formula  space group  method  result
PbCdSe₂  P4/mmm  LDA  volume of the unit cell (4 atoms) 98.37 Å³
Ta3W2Mo2  P-1  PET-MAD-S 1.6 (machine-learned potential)  cell volume V (Z = 1) 116.6 Å³
Rb3AcSc2Te6  C2/m  r²SCAN+rVV10  unit cell volume 883.4 Å³; number of atoms in the cell 24
Ca2PdC6  R-3m  r²SCAN  cell volume (hexagonal axes, 27 atoms) 376.4 Å³
ScMo₂Al₄  I4/mmm  r²SCAN  volume of the unit cell 231.0 Å³; number of atoms in the cell 14
TiVC  P2₁/m  r²SCAN  unit cell volume 71.17 Å³; number of formula units Z 2; volume per atom 11.86 Å³
DyTcFe  Imma  r²SCAN  unit-cell volume (Z = 4) 209.4 Å³
W7Ta  P-4m2  LDA  unit cell volume 126.9 Å³; number of formula units Z 1; volume per atom 15.86 Å³
In₂P₃  C2/m  GGA-PBE  unit-cell volume 492.7 Å³; number of formula units Z 4; volume per atom 24.63 Å³
Sr₂TeCl₂  P3̄m1  PET-OMat-S+D3(BJ) (machine-learned potential)  volume of the conventional unit cell 157.2 Å³; number of formula units Z 1
ordered Mg₀.₅Zn₀.₅Au  P4/mmm  r²SCAN  cell volume V 66.04 Å³; number of atoms in the cell 4
Ti2C  P-3m1  HSEsol  unit cell volume (3 atoms) 38.46 Å³